Task: estimate the r2SCAN+rVV10 result for Y4AuTe2S (space group P2/m) (remark: metallic, and in good metals electrons carry most of the heat).
Answer: bulk-to-shear modulus ratio 1.98, speed of longitudinal sound waves 4.22 km s⁻¹, sound velocity vT (shear mode) 2.32 km s⁻¹, average sound velocity 2.58 km s⁻¹, Debye temperature (ΘD) 259 K and κ_min 0.56 W/m·K

Q: What does r2SCAN give for ScPd2Zn intermetallic (space group I4/mmm) (remark: metallic, and in good metals electrons carry most of the heat)?
A: The bulk-to-shear modulus ratio is 2.68, the speed of longitudinal sound waves is 4.93 km s⁻¹, the sound velocity vT (shear mode) is 2.46 km s⁻¹, the average sound velocity is 2.76 km s⁻¹, the Debye temperature (ΘD) is 329 K and the κ_min is 0.88 W/m·K.

Task: estimate the r2SCAN result for AgIn intermetallic (space group Pmmn) (remark: metallic, and in good metals electrons carry most of the heat).
Answer: bulk-to-shear modulus ratio 6.69, speed of longitudinal sound waves 3.00 km s⁻¹, sound velocity vT (shear mode) 1.06 km s⁻¹, average sound velocity 1.20 km s⁻¹, Debye temperature (ΘD) 131 K and κ_min 0.38 W/m·K

Task: estimate the r2SCAN result for CaMnOSe (space group Cmc2_1).
Answer: bulk-to-shear modulus ratio 2.16, speed of longitudinal sound waves 5.11 km s⁻¹, sound velocity vT (shear mode) 2.73 km s⁻¹, average sound velocity 3.05 km s⁻¹, Debye temperature (ΘD) 338 K and κ_min 0.81 W/m·K

Q: What does r2SCAN+U give for magnesium vanadium oxide (Mg2V3O8) (space group P6_3mc)?
A: The bulk-to-shear modulus ratio is 2.20, the speed of longitudinal sound waves is 7.83 km s⁻¹, the sound velocity vT (shear mode) is 4.17 km s⁻¹, the average sound velocity is 4.66 km s⁻¹, the Debye temperature (ΘD) is 632 K and the κ_min is 1.9 W/m·K.

Q: What does r2SCAN give for Pd5Au intermetallic (space group C2/m) (remark: metallic, and in good metals electrons carry most of the heat)?
A: The bulk-to-shear modulus ratio is 3.66, the speed of longitudinal sound waves is 4.30 km s⁻¹, the sound velocity vT (shear mode) is 1.93 km s⁻¹, the average sound velocity is 2.17 km s⁻¹, the Debye temperature (ΘD) is 260 K and the κ_min is 0.73 W/m·K.

Task: estimate the r2SCAN+rVV10 result for AuAlTe2 (space group Cc).
Answer: bulk-to-shear modulus ratio 1.60, speed of longitudinal sound waves 2.32 km s⁻¹, sound velocity vT (shear mode) 1.35 km s⁻¹, average sound velocity 1.50 km s⁻¹, Debye temperature (ΘD) 144 K and κ_min 0.29 W/m·K

Task: estimate the r2SCAN result for Hf2VS4 (space group C2/m) (remark: metallic, and in good metals electrons carry most of the heat).
Answer: bulk-to-shear modulus ratio 1.52, speed of longitudinal sound waves 4.88 km s⁻¹, sound velocity vT (shear mode) 2.89 km s⁻¹, average sound velocity 3.20 km s⁻¹, Debye temperature (ΘD) 359 K and κ_min 0.84 W/m·K

Q: What does r2SCAN give for Zn3Ga12Al intermetallic (space group P-1) (remark: metallic, and in good metals electrons carry most of the heat)?
A: The bulk-to-shear modulus ratio is 3.07, the speed of longitudinal sound waves is 3.80 km s⁻¹, the sound velocity vT (shear mode) is 1.81 km s⁻¹, the average sound velocity is 2.04 km s⁻¹, the Debye temperature (ΘD) is 234 K and the κ_min is 0.61 W/m·K.

Q: What does r2SCAN give for magnesium niobium nitride (Mg2NbN3) (space group Cmc2_1)?
A: The bulk-to-shear modulus ratio is 2.39, the speed of longitudinal sound waves is 7.09 km s⁻¹, the sound velocity vT (shear mode) is 3.67 km s⁻¹, the average sound velocity is 4.11 km s⁻¹, the Debye temperature (ΘD) is 519 K and the κ_min is 1.4 W/m·K.

Task: estimate the r2SCAN result for TiPN3 (space group C2/c).
Answer: bulk-to-shear modulus ratio 1.64, speed of longitudinal sound waves 10.2 km s⁻¹, sound velocity vT (shear mode) 5.89 km s⁻¹, average sound velocity 6.54 km s⁻¹, Debye temperature (ΘD) 909 K and κ_min 2.7 W/m·K

Q: What does r2SCAN+rVV10 give for C10H24BrN2NaO5 (space group C2)?
A: The bulk-to-shear modulus ratio is 2.87, the speed of longitudinal sound waves is 4.18 km s⁻¹, the sound velocity vT (shear mode) is 2.04 km s⁻¹, the average sound velocity is 2.29 km s⁻¹, the Debye temperature (ΘD) is 335 K and the κ_min is 1.1 W/m·K.

Q: What does r2SCAN+U give for Ni4Mo4O17(O2) (space group P1)?
A: The bulk-to-shear modulus ratio is 2.03, the speed of longitudinal sound waves is 4.74 km s⁻¹, the sound velocity vT (shear mode) is 2.59 km s⁻¹, the average sound velocity is 2.88 km s⁻¹, the Debye temperature (ΘD) is 347 K and the κ_min is 0.90 W/m·K.

Task: estimate the r2SCAN result for strontium tungsten oxide (SrWO4) (space group P4/nbm).
Answer: bulk-to-shear modulus ratio 1.96, speed of longitudinal sound waves 4.34 km s⁻¹, sound velocity vT (shear mode) 2.39 km s⁻¹, average sound velocity 2.67 km s⁻¹, Debye temperature (ΘD) 325 K and κ_min 0.85 W/m·K

Q: What does r2SCAN give for Mo15Se19 (space group P63/m) (remark: metallic, and in good metals electrons carry most of the heat)?
A: The bulk-to-shear modulus ratio is 2.00, the speed of longitudinal sound waves is 3.13 km s⁻¹, the sound velocity vT (shear mode) is 1.72 km s⁻¹, the average sound velocity is 1.91 km s⁻¹, the Debye temperature (ΘD) is 200 K and the κ_min is 0.45 W/m·K.

Task: estimate the r2SCAN result for Dy3NS3 (space group Pnma).
Answer: bulk-to-shear modulus ratio 1.97, speed of longitudinal sound waves 4.31 km s⁻¹, sound velocity vT (shear mode) 2.37 km s⁻¹, average sound velocity 2.65 km s⁻¹, Debye temperature (ΘD) 286 K and κ_min 0.66 W/m·K

Q: What does r2SCAN give for VAsP (space group C2/m)?
A: The bulk-to-shear modulus ratio is 1.24, the speed of longitudinal sound waves is 7.16 km s⁻¹, the sound velocity vT (shear mode) is 4.46 km s⁻¹, the average sound velocity is 4.92 km s⁻¹, the Debye temperature (ΘD) is 597 K and the κ_min is 1.5 W/m·K.

Q: What does r2SCAN give for CaYNi2In4 intermetallic (space group Amm2) (remark: metallic, and in good metals electrons carry most of the heat)?
A: The bulk-to-shear modulus ratio is 1.91, the speed of longitudinal sound waves is 4.31 km s⁻¹, the sound velocity vT (shear mode) is 2.39 km s⁻¹, the average sound velocity is 2.66 km s⁻¹, the Debye temperature (ΘD) is 288 K and the κ_min is 0.67 W/m·K.

Q: What does r2SCAN+rVV10 give for barium magnesium sulfide (Ba2MgS3) (space group Pnma)?
A: The bulk-to-shear modulus ratio is 1.75, the speed of longitudinal sound waves is 4.59 km s⁻¹, the sound velocity vT (shear mode) is 2.61 km s⁻¹, the average sound velocity is 2.90 km s⁻¹, the Debye temperature (ΘD) is 287 K and the κ_min is 0.60 W/m·K.

Q: What does r2SCAN give for NbFeNi2 intermetallic (space group I4/mmm) (remark: metallic, and in good metals electrons carry most of the heat)?
A: The bulk-to-shear modulus ratio is 2.27, the speed of longitudinal sound waves is 5.98 km s⁻¹, the sound velocity vT (shear mode) is 3.15 km s⁻¹, the average sound velocity is 3.53 km s⁻¹, the Debye temperature (ΘD) is 453 K and the κ_min is 1.3 W/m·K.

Task: estimate the r2SCAN+U result for strontium vanadium oxide (Sr2V3O8) (space group C2/m).
Answer: bulk-to-shear modulus ratio 2.63, speed of longitudinal sound waves 6.32 km s⁻¹, sound velocity vT (shear mode) 3.18 km s⁻¹, average sound velocity 3.56 km s⁻¹, Debye temperature (ΘD) 450 K and κ_min 1.3 W/m·K

Task: estimate the r2SCAN+rVV10 result for Cs3SbS3 (space group P2_13).
Answer: bulk-to-shear modulus ratio 2.41, speed of longitudinal sound waves 2.46 km s⁻¹, sound velocity vT (shear mode) 1.27 km s⁻¹, average sound velocity 1.43 km s⁻¹, Debye temperature (ΘD) 126 K and κ_min 0.25 W/m·K

Q: What does r2SCAN give for caustic soda (NaOH) (space group Pbcm)?
A: The bulk-to-shear modulus ratio is 1.65, the speed of longitudinal sound waves is 5.82 km s⁻¹, the sound velocity vT (shear mode) is 3.37 km s⁻¹, the average sound velocity is 3.74 km s⁻¹, the Debye temperature (ΘD) is 526 K and the κ_min is 1.6 W/m·K.

Q: What does r2SCAN+rVV10 give for lanthanum gold antimonide (LaAuSb2) (space group I4/mmm) (remark: metallic, and in good metals electrons carry most of the heat)?
A: The bulk-to-shear modulus ratio is 2.06, the speed of longitudinal sound waves is 3.65 km s⁻¹, the sound velocity vT (shear mode) is 1.98 km s⁻¹, the average sound velocity is 2.21 km s⁻¹, the Debye temperature (ΘD) is 222 K and the κ_min is 0.48 W/m·K.

Task: estimate the r2SCAN result for zinc beryllium sulfide (ZnBeS2) (space group I-42d).
Answer: bulk-to-shear modulus ratio 1.75, speed of longitudinal sound waves 6.71 km s⁻¹, sound velocity vT (shear mode) 3.83 km s⁻¹, average sound velocity 4.25 km s⁻¹, Debye temperature (ΘD) 494 K and κ_min 1.2 W/m·K

Task: estimate the r2SCAN result for Mg2Ta2O7 (space group P-1).
Answer: bulk-to-shear modulus ratio 2.22, speed of longitudinal sound waves 5.54 km s⁻¹, sound velocity vT (shear mode) 2.94 km s⁻¹, average sound velocity 3.28 km s⁻¹, Debye temperature (ΘD) 420 K and κ_min 1.2 W/m·K

Task: estimate the r2SCAN result for Ta8Nb2Au intermetallic (space group C2/m) (remark: metallic, and in good metals electrons carry most of the heat).
Answer: bulk-to-shear modulus ratio 3.38, speed of longitudinal sound waves 4.24 km s⁻¹, sound velocity vT (shear mode) 1.95 km s⁻¹, average sound velocity 2.20 km s⁻¹, Debye temperature (ΘD) 251 K and κ_min 0.66 W/m·K

Task: estimate the r2SCAN result for niobium manganese silicide (Nb2MnSi3) (space group P6_3/mmc) (remark: metallic, and in good metals electrons carry most of the heat).
Answer: bulk-to-shear modulus ratio 1.62, speed of longitudinal sound waves 7.57 km s⁻¹, sound velocity vT (shear mode) 4.41 km s⁻¹, average sound velocity 4.89 km s⁻¹, Debye temperature (ΘD) 613 K and κ_min 1.6 W/m·K

Q: What does r2SCAN give for yttrium copper oxide (YCu2O4) (space group I4_1/a)?
A: The bulk-to-shear modulus ratio is 2.45, the speed of longitudinal sound waves is 6.64 km s⁻¹, the sound velocity vT (shear mode) is 3.42 km s⁻¹, the average sound velocity is 3.83 km s⁻¹, the Debye temperature (ΘD) is 515 K and the κ_min is 1.5 W/m·K.

Task: estimate the r2SCAN result for LaPd intermetallic (space group Pnma) (remark: metallic, and in good metals electrons carry most of the heat).
Answer: bulk-to-shear modulus ratio 4.04, speed of longitudinal sound waves 3.47 km s⁻¹, sound velocity vT (shear mode) 1.50 km s⁻¹, average sound velocity 1.69 km s⁻¹, Debye temperature (ΘD) 171 K and κ_min 0.41 W/m·K

Q: What does r2SCAN give for SrZn3(CO3)4 (space group R32)?
A: The bulk-to-shear modulus ratio is 4.19, the speed of longitudinal sound waves is 6.11 km s⁻¹, the sound velocity vT (shear mode) is 2.60 km s⁻¹, the average sound velocity is 2.94 km s⁻¹, the Debye temperature (ΘD) is 399 K and the κ_min is 1.3 W/m·K.

Task: estimate the r2SCAN result for CaCTeO5 (space group Pbca).
Answer: bulk-to-shear modulus ratio 1.89, speed of longitudinal sound waves 5.00 km s⁻¹, sound velocity vT (shear mode) 2.79 km s⁻¹, average sound velocity 3.10 km s⁻¹, Debye temperature (ΘD) 395 K and κ_min 1.1 W/m·K